First-principles data

We ran r2SCAN on YbNiPtAs2 [Cmme] (1 + 1 superlattice) and found that its avg. distance from Pt to its 4 NNs is 2.533 Å.